{"formula": "KYMo2O6", "sg": "P-6m2", "xc": "DFT-PBE", "remark": "another spin order may be lower", "total moment μ_tot [μB per formula unit]": 2.00}
{"formula": "cubic MgF₂ (magnesium fluoride)", "sg": "No. 227", "xc": "r2SCAN+U", "total spin moment [μB/formula unit]": 0.00}
{"formula": "monoclinic NaTl₂BiF₆", "sg": "No. 12", "xc": "r2SCAN+rVV10", "net magnetic moment [μB per formula unit]": 0.00}
{"formula": "TiNbCo4", "sg": "Pmma", "xc": "DFT-r2SCAN", "remark": "doubtful; another spin order may be lower", "magnetic moment per formula unit [μB]": 5.35}
{"formula": "monoclinic KCrAs₂S₇", "sg": "No. 5", "xc": "DFT-PBE", "remark": "other calculations of this phase find no net moment", "total magnetic moment [μB per formula unit]": 3.00}
{"formula": "tetragonal YCoC", "sg": "No. 131", "xc": "DFT-r2SCAN", "total magnetic moment [μB per formula unit]": 0.00}
{"formula": "Zr2Co2SnTe", "sg": "P-4m2", "xc": "r2SCAN+rVV10", "net moment per formula unit [μB]": 0.00}
{"formula": "tetragonal Fr₂CuF₅", "sg": "No. 123", "xc": "PBEsol+SOC", "remark": "another spin order may be lower", "magnetic moment [μB per formula unit]": 0.90}
{"formula": "hexagonal niobium diboride", "xc": "DFT-r2SCAN", "magnetic moment [μB/formula unit]": 0.00}
{"formula": "pyrite-type RhSe2", "sg": "Pa-3", "xc": "DFT-PBE", "net magnetic moment [μB/formula unit]": 0.00}
{"formula": "tetragonal cupric oxide", "sg": "No. 139", "xc": "r2SCAN+U+rVV10", "total spin moment [μB per formula unit]": 0.00}
{"formula": "Li4SnS4", "sg": "Pnma", "xc": "DFT-r2SCAN", "net moment [μB/formula unit]": 0.00}
{"formula": "orthorhombic Nb₃Mo₂Tc₃", "sg": "No. 47", "xc": "DFT-r2SCAN", "magnetic moment per formula unit [μB]": 0.00}
{"formula": "TiCo", "sg": "P4/mmm", "xc": "DFT-PBEsol", "remark": "another spin order may be lower", "net magnetisation per formula unit [μ_B]": 0.72}
{"formula": "monoclinic LiBe₂BO₄", "sg": "No. 7", "xc": "DFT-r2SCAN", "total spin moment per formula unit [μB]": 0.00}
{"formula": "orthorhombic NaCaNbS₄", "sg": "No. 62", "xc": "DFT-r2SCAN", "total magnetic moment [μB per formula unit]": 0.00}